## Pu₃Br₇Cl (space group P3m1)
r2SCAN+rVV10 results
calculated energy gap: 0.0 eV

## SnAuScCa (space group F4̄3m)
DFT-r2SCAN results
calculated energy gap: 0.0 eV